## parkerite-type Pd3Bi2Se2, holes in the valence band
r²SCAN+SOC results
remark: The undoped crystal's own electrons and holes change the coefficient by 10 μV/K or more up to 10²¹ per cm³ at 300 K, up to 10²¹ at 600 K and up to 10²¹ at 900 K, and the second set's often at heavier doping and lower temperature too. Those values, of which some even have their sign reversed, hang on the overlap, and on giving electrons and holes the same relaxation time. r2SCAN can close a real gap. HSE06 gives these bands no gap
thermopower S with 1e+18 carriers/cm³ at 600 K: -11 μV K⁻¹
thermopower S with 1e+19 carriers/cm³ at 600 K: -11 μV K⁻¹
thermopower S with 1e+20 carriers/cm³ at 600 K: -11 μV K⁻¹
thermopower S with 1e+21 carriers/cm³ at 600 K: -17 μV K⁻¹

## CsAgCl3 in I4/mmm, holes in the valence band
HSE06+SOC results
thermopower S with 1e+18 carriers/cm³ at 600 K: -10 μV K⁻¹
thermopower S with 1e+19 carriers/cm³ at 600 K: -10 μV K⁻¹
thermopower S with 1e+20 carriers/cm³ at 600 K: -9 μV K⁻¹
thermopower S with 1e+21 carriers/cm³ at 600 K: 7 μV K⁻¹

## K2AgNbS4 in Fddd, holes in the valence band
HSE06+SOC results
thermopower S with 1e+18 carriers/cm³ at 600 K: 699 μV K⁻¹
thermopower S with 1e+19 carriers/cm³ at 600 K: 501 μV K⁻¹
thermopower S with 1e+20 carriers/cm³ at 600 K: 306 μV K⁻¹
thermopower S with 1e+21 carriers/cm³ at 600 K: 133 μV K⁻¹

## SrAl2Si2O8 in P-3c1, holes
HSE06+SOC results
thermopower S with 1e+18 carriers/cm³ at 600 K: 759 μV K⁻¹
thermopower S with 1e+19 carriers/cm³ at 600 K: 560 μV K⁻¹
thermopower S with 1e+20 carriers/cm³ at 600 K: 363 μV K⁻¹
thermopower S with 1e+21 carriers/cm³ at 600 K: 171 μV K⁻¹

## Ge2SiO6 in C2/c, conduction electrons
HSE06+SOC results
thermopower S with 1e+18 carriers/cm³ at 600 K: -492 μV K⁻¹
thermopower S with 1e+19 carriers/cm³ at 600 K: -296 μV K⁻¹
thermopower S with 1e+20 carriers/cm³ at 600 K: -123 μV K⁻¹

## AgAs2 in P21/c, conduction electrons
HSE06+SOC results
thermopower S with 1e+18 carriers/cm³ at 600 K: -594 μV K⁻¹
thermopower S with 1e+19 carriers/cm³ at 600 K: -399 μV K⁻¹
thermopower S with 1e+20 carriers/cm³ at 600 K: -222 μV K⁻¹
thermopower S with 1e+21 carriers/cm³ at 600 K: -82 μV K⁻¹

## Ba4Hf3O10 in I4/mmm, holes
r²SCAN+SOC results
thermopower S with 1e+18 carriers/cm³ at 600 K: 831 μV K⁻¹
thermopower S with 1e+19 carriers/cm³ at 600 K: 633 μV K⁻¹
thermopower S with 1e+20 carriers/cm³ at 600 K: 434 μV K⁻¹
thermopower S with 1e+21 carriers/cm³ at 600 K: 235 μV K⁻¹

## TbRuAsO in P4/nmm, holes
r²SCAN+SOC results
remark: The undoped crystal's own electrons and holes change the coefficient by 10 μV/K or more up to 10²¹ per cm³ at 300 K, up to 10²¹ at 600 K and up to 10²¹ at 900 K, and the second set's often at heavier doping and lower temperature too. Those values hang on the overlap, and on giving electrons and holes the same relaxation time. r2SCAN can close a real gap. In the DFT code and without spin-orbit coupling, HSE06 gives these bands no gap
thermopower S with 1e+18 carriers/cm³ at 600 K: 9 μV K⁻¹
thermopower S with 1e+19 carriers/cm³ at 600 K: 9 μV K⁻¹
thermopower S with 1e+20 carriers/cm³ at 600 K: 8 μV K⁻¹
thermopower S with 1e+21 carriers/cm³ at 600 K: 6 μV K⁻¹

## lithium scandium oxide in I41/amd, holes in the valence band
r²SCAN+SOC results
thermopower S with 1e+18 carriers/cm³ at 600 K: 825 μV K⁻¹
thermopower S with 1e+19 carriers/cm³ at 600 K: 627 μV K⁻¹
thermopower S with 1e+20 carriers/cm³ at 600 K: 429 μV K⁻¹
thermopower S with 1e+21 carriers/cm³ at 600 K: 237 μV K⁻¹

## AgGa5Se4S4 in P-42m, conduction electrons
r²SCAN+SOC results
remark: The undoped crystal's own electrons and holes change the coefficient by 10 μV/K or more up to 10¹⁸ per cm³ at 900 K, and the second set's often at heavier doping and lower temperature too. Those values hang on the gap, and on giving electrons and holes the same relaxation time. r2SCAN usually makes a gap too narrow. HSE06 gives these bands a gap of 1.49 eV
thermopower S with 1e+18 carriers/cm³ at 600 K: -398 μV K⁻¹
thermopower S with 1e+19 carriers/cm³ at 600 K: -212 μV K⁻¹
thermopower S with 1e+20 carriers/cm³ at 600 K: -107 μV K⁻¹

## Sr(BrO3)2·H2O in C2/c, conduction electrons
r²SCAN+SOC results
thermopower S with 1e+18 carriers/cm³ at 600 K: -710 μV K⁻¹
thermopower S with 1e+19 carriers/cm³ at 600 K: -512 μV K⁻¹
thermopower S with 1e+20 carriers/cm³ at 600 K: -314 μV K⁻¹
thermopower S with 1e+21 carriers/cm³ at 600 K: -125 μV K⁻¹

## CsCl-type thallium monoiodide in Pm-3m, holes in the valence band
r²SCAN+SOC results
remark: The undoped crystal's own electrons and holes change the coefficient by 10 μV/K or more up to 10¹⁸ per cm³ at 900 K, and the second set's often at heavier doping and lower temperature too. Those values hang on the gap, and on giving electrons and holes the same relaxation time. r2SCAN usually makes a gap too narrow. HSE06 gives these bands a gap of 1.26 eV
thermopower S with 1e+18 carriers/cm³ at 600 K: 782 μV K⁻¹
thermopower S with 1e+19 carriers/cm³ at 600 K: 584 μV K⁻¹
thermopower S with 1e+20 carriers/cm³ at 600 K: 388 μV K⁻¹
thermopower S with 1e+21 carriers/cm³ at 600 K: 197 μV K⁻¹

## Sr2La2O5 in Cmce, conduction electrons
r²SCAN+SOC results
thermopower S with 1e+18 carriers/cm³ at 600 K: -645 μV K⁻¹
thermopower S with 1e+19 carriers/cm³ at 600 K: -447 μV K⁻¹
thermopower S with 1e+20 carriers/cm³ at 600 K: -253 μV K⁻¹
thermopower S with 1e+21 carriers/cm³ at 600 K: -81 μV K⁻¹

## SrMgCr2O8 in P-3m1, holes in the valence band
HSE06+SOC results
thermopower S with 1e+18 carriers/cm³ at 600 K: 704 μV K⁻¹
thermopower S with 1e+19 carriers/cm³ at 600 K: 506 μV K⁻¹
thermopower S with 1e+20 carriers/cm³ at 600 K: 308 μV K⁻¹
thermopower S with 1e+21 carriers/cm³ at 600 K: 127 μV K⁻¹

## TlHoS2 in R-3m, holes in the valence band
r²SCAN+SOC results
thermopower S with 1e+18 carriers/cm³ at 600 K: 468 μV K⁻¹
thermopower S with 1e+19 carriers/cm³ at 600 K: 274 μV K⁻¹
thermopower S with 1e+20 carriers/cm³ at 600 K: 110 μV K⁻¹

## Bi4O4Se3 in Amm2, electrons
r²SCAN+SOC results
remark: The undoped crystal's own electrons and holes change the coefficient by 10 μV/K or more up to 10¹⁹ per cm³ at 600 K and up to 10²⁰ at 900 K, and the second set's often at heavier doping and lower temperature too. Those values, of which some even have their sign reversed, hang on the gap, and on giving electrons and holes the same relaxation time. r2SCAN usually makes a gap too narrow. HSE06 gives these bands a gap of 0.71 eV
thermopower S with 1e+18 carriers/cm³ at 600 K: 28 μV K⁻¹
thermopower S with 1e+19 carriers/cm³ at 600 K: -321 μV K⁻¹
thermopower S with 1e+20 carriers/cm³ at 600 K: -193 μV K⁻¹
thermopower S with 1e+21 carriers/cm³ at 600 K: -70 μV K⁻¹

## corundum-type Mg4Ta2O9, holes in the valence band
r²SCAN+SOC results
thermopower S with 1e+18 carriers/cm³ at 600 K: 800 μV K⁻¹
thermopower S with 1e+19 carriers/cm³ at 600 K: 602 μV K⁻¹
thermopower S with 1e+20 carriers/cm³ at 600 K: 404 μV K⁻¹
thermopower S with 1e+21 carriers/cm³ at 600 K: 209 μV K⁻¹

## SrAg2SnSe2S2 in C2, conduction electrons
HSE06+SOC results
thermopower S with 1e+18 carriers/cm³ at 600 K: -422 μV K⁻¹
thermopower S with 1e+19 carriers/cm³ at 600 K: -230 μV K⁻¹
thermopower S with 1e+20 carriers/cm³ at 600 K: -80 μV K⁻¹

## CuScHfS4 in Imma, holes in the valence band
r²SCAN+SOC results
remark: The undoped crystal's own electrons and holes change the coefficient by 10 μV/K or more up to 10¹⁸ per cm³ at 300 K, up to 10¹⁹ at 600 K and up to 10²⁰ at 900 K, and the second set's often at heavier doping and lower temperature too. Those values, of which some even have their sign reversed, hang on the gap, and on giving electrons and holes the same relaxation time. r2SCAN usually makes a gap too narrow. HSE06 gives these bands a gap of 0.89 eV
thermopower S with 1e+18 carriers/cm³ at 600 K: -24 μV K⁻¹
thermopower S with 1e+19 carriers/cm³ at 600 K: 210 μV K⁻¹
thermopower S with 1e+20 carriers/cm³ at 600 K: 247 μV K⁻¹
thermopower S with 1e+21 carriers/cm³ at 600 K: 96 μV K⁻¹

## Cu2MgSiTe4 in I-42m, holes in the valence band
HSE06+SOC results
thermopower S with 1e+18 carriers/cm³ at 600 K: 549 μV K⁻¹
thermopower S with 1e+19 carriers/cm³ at 600 K: 352 μV K⁻¹
thermopower S with 1e+20 carriers/cm³ at 600 K: 173 μV K⁻¹
thermopower S with 1e+21 carriers/cm³ at 600 K: 66 μV K⁻¹

## magnesium germanium nitride in I-42d, holes in the valence band
HSE06+SOC results
thermopower S with 1e+18 carriers/cm³ at 600 K: 743 μV K⁻¹
thermopower S with 1e+19 carriers/cm³ at 600 K: 545 μV K⁻¹
thermopower S with 1e+20 carriers/cm³ at 600 K: 354 μV K⁻¹
thermopower S with 1e+21 carriers/cm³ at 600 K: 188 μV K⁻¹

## ZnAl2B28 in P1, conduction electrons
r²SCAN+SOC results
remark: The undoped crystal's own electrons and holes change the coefficient by 10 μV/K or more up to 10¹⁹ per cm³ at 900 K, and the second set's often at heavier doping and lower temperature too. Those values hang on the gap, and on giving electrons and holes the same relaxation time. r2SCAN usually makes a gap too narrow. HSE06 gives these bands a gap of 1.27 eV
thermopower S with 1e+18 carriers/cm³ at 600 K: -641 μV K⁻¹
thermopower S with 1e+19 carriers/cm³ at 600 K: -450 μV K⁻¹
thermopower S with 1e+20 carriers/cm³ at 600 K: -256 μV K⁻¹
thermopower S with 1e+21 carriers/cm³ at 600 K: -73 μV K⁻¹

## glycine sodium nitrate in Cc, holes in the valence band
r²SCAN+SOC results
thermopower S with 1e+18 carriers/cm³ at 600 K: 735 μV K⁻¹
thermopower S with 1e+19 carriers/cm³ at 600 K: 536 μV K⁻¹
thermopower S with 1e+20 carriers/cm³ at 600 K: 338 μV K⁻¹
thermopower S with 1e+21 carriers/cm³ at 600 K: 138 μV K⁻¹

## lead polonide in Fm-3m, holes in the valence band
HSE06+SOC results
thermopower S with 1e+18 carriers/cm³ at 600 K: 56 μV K⁻¹
thermopower S with 1e+19 carriers/cm³ at 600 K: 67 μV K⁻¹
thermopower S with 1e+20 carriers/cm³ at 600 K: 122 μV K⁻¹
thermopower S with 1e+21 carriers/cm³ at 600 K: 60 μV K⁻¹

## GeP2S6 in R3, conduction electrons
r²SCAN+SOC results
remark: The undoped crystal's own electrons and holes change the coefficient by 10 μV/K or more up to 10¹⁸ per cm³ at 900 K, and the second set's often at heavier doping and lower temperature too. Those values hang on the gap, and on giving electrons and holes the same relaxation time. r2SCAN usually makes a gap too narrow. HSE06 gives these bands a gap of 1.79 eV
thermopower S with 1e+18 carriers/cm³ at 600 K: -644 μV K⁻¹
thermopower S with 1e+19 carriers/cm³ at 600 K: -449 μV K⁻¹
thermopower S with 1e+20 carriers/cm³ at 600 K: -273 μV K⁻¹
thermopower S with 1e+21 carriers/cm³ at 600 K: -122 μV K⁻¹

## ilmenite-type zinc tin trioxide in R-3, conduction electrons
HSE06+SOC results
thermopower S with 1e+18 carriers/cm³ at 600 K: -401 μV K⁻¹
thermopower S with 1e+19 carriers/cm³ at 600 K: -211 μV K⁻¹
thermopower S with 1e+20 carriers/cm³ at 600 K: -68 μV K⁻¹

## NaCl-type potassium bromide, holes in the valence band
r²SCAN+SOC results
thermopower S with 1e+18 carriers/cm³ at 600 K: 752 μV K⁻¹
thermopower S with 1e+19 carriers/cm³ at 600 K: 553 μV K⁻¹
thermopower S with 1e+20 carriers/cm³ at 600 K: 357 μV K⁻¹
thermopower S with 1e+21 carriers/cm³ at 600 K: 174 μV K⁻¹

## V2Te2O9 in Fdd2, holes
r²SCAN+SOC results
thermopower S with 1e+18 carriers/cm³ at 600 K: 747 μV K⁻¹
thermopower S with 1e+19 carriers/cm³ at 600 K: 548 μV K⁻¹
thermopower S with 1e+20 carriers/cm³ at 600 K: 350 μV K⁻¹
thermopower S with 1e+21 carriers/cm³ at 600 K: 152 μV K⁻¹

## CsAl(NH2)4 in P4/n, conduction electrons
r²SCAN+SOC results
thermopower S with 1e+18 carriers/cm³ at 600 K: -469 μV K⁻¹
thermopower S with 1e+19 carriers/cm³ at 600 K: -275 μV K⁻¹
thermopower S with 1e+20 carriers/cm³ at 600 K: -107 μV K⁻¹

## BaSrS2 in R-3m, holes in the valence band
HSE06+SOC results
thermopower S with 1e+18 carriers/cm³ at 600 K: 684 μV K⁻¹
thermopower S with 1e+19 carriers/cm³ at 600 K: 487 μV K⁻¹
thermopower S with 1e+20 carriers/cm³ at 600 K: 296 μV K⁻¹
thermopower S with 1e+21 carriers/cm³ at 600 K: 149 μV K⁻¹

## Ca6Si2NF in Fm-3m, holes in the valence band
HSE06+SOC results
thermopower S with 1e+18 carriers/cm³ at 600 K: 524 μV K⁻¹
thermopower S with 1e+19 carriers/cm³ at 600 K: 331 μV K⁻¹
thermopower S with 1e+20 carriers/cm³ at 600 K: 154 μV K⁻¹
thermopower S with 1e+21 carriers/cm³ at 600 K: 51 μV K⁻¹

## CaZn(AsO4)(OH) in P212121, electrons
r²SCAN+SOC results
thermopower S with 1e+18 carriers/cm³ at 600 K: -474 μV K⁻¹
thermopower S with 1e+19 carriers/cm³ at 600 K: -279 μV K⁻¹
thermopower S with 1e+20 carriers/cm³ at 600 K: -110 μV K⁻¹